Calculations on CsO6TlV2 in No. 15 with r²SCAN yield a 3d orbital population per V atom (occupied states) of 3.0, an occupied V 3d band center relative to the valence band maximum of -3.17 eV, a 2p orbital population per O atom (occupied states) of 4.8 and an occupied O 2p band center relative to the valence band maximum of -2.23 eV.
With r²SCAN+rVV10, we obtain for the ordered HgTe0.75Se0.25 (110) surface in No. 31 (terminated by HgSe over HgTe) an outward relaxation of surface Se atoms relative to the slab center of 0.06 angstrom and an outward relaxation of surface Hg atoms relative to the slab center of -0.66 angstrom.
With r²SCAN+rVV10, we obtain for As4Ba4Ge in No. 218 an energy above hull (E_hull) of 0.0 meV atom⁻¹, a cohesive energy E_c of 4.01 eV/atom and a ρ of 5.09 g/cm³. Experimentally, it has a density of 5.04 g/cm³ (single crystal, measured density).
With r²SCAN, of the electrons alone, at long wavelengths, we obtain for BaLaScZrO6 in P21 an optical anisotropy Δn of 0.018 and a refractive index (RI) of 2.131.
Calculations on orthorhombic AlKO2 with r²SCAN yield a hole eff. mass (b direction) of 4.3 m0, a hole effective mass along the c axis of 6.6 m0 and a hole effective mass along the a axis of 12 m0.
Calculations on AgAsFLa in No. 129 with r²SCAN shifted to the HSE06 gap yield a n(0) of 3.56, an electronic dielectric constant of 12.7, an index of refraction n for 589 nm light of 4.69, a long-wavelength birefringence of 0.596, a birefringence at 589 nm of 0.756 and a direct absorption onset at α = 1 μm⁻¹ of 0.48 eV.
Calculations on a Ga dopant on a Zr site (Ga_Zr) in Ruddlesden-Popper Ba2O4Zr in No. 139 (1 in every 5 substituted) with r²SCAN yield a substitutional energy of 7.2 eV.
Calculations on Ag5Au6Ga in No. 65 with r²SCAN yield an ε_2^inter(0.5 eV) of 124, an ε_2^inter(0.75 eV) of 51, an ε_2^inter(1 eV) of 25, an ε_2^inter(1.25 eV) of 13, an ε_2^inter(1.5 eV) of 7.8 and an ε_2^inter(2 eV) of 4.1.
Calculations on AlN2Ti3 MAX phase with r²SCAN yield an energy of the highest-frequency phonon mode of 76 meV.
With r²SCAN+U, we obtain for CeCrMnO6Sr in No. 7 a magnetic moment of 0.0 μB/atom.
Calculations on lime (CaO) (-3% [110] uniaxial strain) with r²SCAN yield a min. optical phonon freq. at Γ (imag. as negative) of 274.5 cm⁻¹.
With r²SCAN with HSE06 band edges, we obtain for Mo3Ta/HfO2 (remark: a learned potential made the glass; doubtful) a hole barrier height of 3.99 eV.